Crystal  Space group  System  Method  Remark  Result
triclinic C30H26MnN4O4S2  P-1, triclinic  -  r²SCAN+rVV10  -  quadrupole coupling size (S) 34.5 MHz; highest NQR line (S) 17.2 MHz
cubic Cu3CrSe4  P-43m, cubic  -  r²SCAN  -  rms displacement along one axis at 0 K (Cu) 0.051 Å; rms displacement along one axis at 0 K (Cr) 0.042 Å; rms displacement along one axis at 0 K (Se) 0.044 Å
orthorhombic NiRhGaAl  Pmmm, orthorhombic  -  r²SCAN  -  electrons per atom (filled shells, Ga 4p) 2.3; band centre from the Fermi level (filled shells, Ga 4p) -4.75 eV; electrons per atom (filled shells, Al 3p) 2.1; band centre from the Fermi level (filled shells, Al 3p) -4.89 eV
Ag4Ga5Al  P2/m  -  r²SCAN  -  states at the Fermi level per eV per atom of its element (Ag 4d) 0.056; states at the Fermi level per eV per atom of its element (Ga 4s) 0.093; states at the Fermi level per eV per atom of its element (Ga 4p) 0.30; states at the Fermi level per eV per atom of its element (Al 3p) 0.17
titanium dioxide (110) (P42/mnm) on copper indium oxide (01-12) (R-3m)  -  -  r²SCAN+rVV10  -  shortest distance across 2.02 Å
cubic GdAs  Fm-3m, cubic  -  optB88-vdW  -  net moment 3.50 μB per atom
tetragonal SrGa2Si2  I4/mmm, tetragonal  -  r²SCAN  -  states at the Fermi level per eV per atom of its element (Sr 4d) 0.27; states at the Fermi level per eV per atom of its element (Ga 4s) 0.088; states at the Fermi level per eV per atom of its element (Ga 4p) 0.28; states at the Fermi level per eV per atom of its element (Si 3p) 0.16
AgCuAl2Te4  I-4  -  r²SCAN+rVV10  -  vibrational free energy (50 K) 27 meV/atom; vibrational free energy (100 K) 21 meV/atom; vibrational free energy (200 K) -4 meV/atom; vibrational free energy (298 K) -39 meV/atom; vibrational free energy (600 K) -191 meV/atom; vibrational free energy (1000 K) -452 meV/atom
tetragonal MgZrIn2  P4/mmm, tetragonal  -  r²SCAN  -  interband ε2 (3 eV) 16; interband ε2 (5 eV) 13
orthorhombic V5Mo  Cmmm, orthorhombic  -  HSE  -  volume 13.4 Å³ per atom
cubic CaCu3Sn4O12  Im-3, cubic  -  r²SCAN+U  -  lowest optical vibration 88 cm⁻¹
β-K2Te2  P63/mmc  electrons  HSE06 + spin-orbit coupling  -  Seebeck coefficient at 900 K (doping 1e+18 per cm³) -543 μV/K; Seebeck coefficient at 900 K (doping 1e+19 per cm³) -347 μV/K; Seebeck coefficient at 900 K (doping 1e+20 per cm³) -165 μV/K
Pb3Cu gate electrode on a-Al2O3  -  -  r²SCAN with HSE06 band edges  a learned potential made the glass; doubtful  hole barrier 4.295 eV
trigonal AcUZrO6  P-31c, trigonal  -  r²SCAN+U  -  energy above hull 64 meV/atom; density 7.38 g/cm³
monoclinic Li2In2Te3Se  C2, monoclinic  -  r²SCAN+rVV10  -  elastic constant (C11) 50.4 GPa; elastic constant (C12) 24.8 GPa; elastic constant (C13) 18.4 GPa; elastic constant (C22) 39.5 GPa; elastic constant (C23) 23.5 GPa; elastic constant (C33) 44.6 GPa
tetragonal La2ScPt4Ge3  P-4m2, tetragonal  -  r²SCAN  -  states at the Fermi level 0.78 per eV per atom